Crystal, Symmetry, Method, Pressure coefficient dω/dp of the highest optical phonon [cm-1/GPa], −d ln ω_max/d ln V, Minimum mode Grüneisen parameter γ_min (ω ≥ 50 cm-1), Bulk modulus [GPa]
BaPr2MnS5, I4/mcm, r2SCAN meta-GGA, 7.6, 1.22, 0.48, 62